{"formula": "As4ClNaO6", "sg": "C2/m, No. 12", "xc": "r2SCAN+rVV10", "total magnetic moment [μB/formula unit]": 0.00}
{"formula": "Bi2FeScO6", "sg": "P4/mmm", "xc": "PBEsol+SOC", "remark": "another spin order may be lower", "net magnetic moment [μB/formula unit]": 2.03}
{"formula": "Na2MnO4 (disodium manganate)", "sg": "Fddd, No. 70", "xc": "r2SCAN+U", "net magnetic moment [μB/formula unit]": 0.00}
{"formula": "Co6FeZn", "sg": "P-6m2, No. 187", "xc": "r²SCAN", "magnetic moment [μB/formula unit]": 13.18}
{"formula": "Ag2ErLaSi2", "sg": "P-3m1, No. 164", "xc": "HISS", "remark": "another spin order may be lower", "total spin moment [μB/formula unit]": 3.04}
{"formula": "ilmenite TiFeO3", "sg": "R-3", "xc": "HISS", "magnetic moment per formula unit [μB]": 4.0}
{"formula": "cubic CrF6KRb2", "xc": "PBEsol+U", "magnetic moment per formula unit [μB]": 3.0}
{"formula": "CoNiCu3", "sg": "Imm2", "xc": "GGA-PBEsol", "remark": "another spin order may be lower", "total magnetic moment per formula unit [μB]": 2.07}
{"formula": "FeSn2 (iron distannide)", "sg": "I4/mcm, No. 140", "xc": "r²SCAN", "total spin moment per formula unit [μB]": 0.00}
{"formula": "Bi2F5KO", "sg": "Cccm, No. 66", "xc": "GGA-PBE", "magnetic moment per formula unit [μB]": 0.00}
{"formula": "MoAs", "sg": "P-6m2", "xc": "r²SCAN", "magnetic moment [μB/formula unit]": 0.00}
{"formula": "NbO5W", "sg": "C2/c, No. 15", "xc": "r2SCAN+U", "total spin moment [μB/formula unit]": 0.00}
{"formula": "ZnZrSb2O8", "sg": "P2", "xc": "r²SCAN", "total spin moment [μB per formula unit]": 0.00}
{"formula": "Ga4LuTi2", "sg": "I4/mmm, No. 139", "xc": "r²SCAN", "magnetic moment [μB/formula unit]": 0.00}
{"formula": "Co5IrNi3", "sg": "P31m, No. 157", "xc": "r²SCAN", "remark": "another spin order may be lower", "total magnetic moment [μB per formula unit]": 12.11}
{"formula": "Mn2Se3", "sg": "P21/m, No. 11", "xc": "HSE", "remark": "another spin order may be lower", "net magnetic moment [μB/formula unit]": 8.0}
{"formula": "Ga4MgTe8Zn", "sg": "P-4, No. 81", "xc": "r²SCAN", "total spin moment [μB per formula unit]": 0.00}
{"formula": "ZnMnWBr7", "sg": "C2221", "xc": "r2SCAN+U+rVV10", "total magnetic moment per formula unit [μB]": 0.00}
{"formula": "Co4PtPd2Ni3", "sg": "P4mm", "xc": "LDA", "remark": "another spin order may be lower", "magnetic moment [μB/formula unit]": 9.58}
{"formula": "Cr2FeCoAl8", "sg": "I4/mmm", "xc": "GGA-PBEsol", "remark": "not the ground state", "magnetic moment [μB/formula unit]": 4.37}
{"formula": "B4Fe3Mn", "sg": "Pm, No. 6", "xc": "WC", "total spin moment [μB per formula unit]": 5.67}
{"formula": "BrOTl3", "sg": "P63/mmc, No. 194", "xc": "r2SCAN+rVV10", "net magnetic moment [μB/formula unit]": 0.00}
{"formula": "CrPdSe3", "sg": "P3, No. 143", "xc": "r2SCAN+rVV10", "remark": "the magnetic order is undecided", "total magnetic moment per formula unit [μB]": 3.0}
{"formula": "ZrAuGa", "sg": "F-43m", "xc": "r²SCAN", "net magnetic moment per f.u. [μ_B]": 0.00}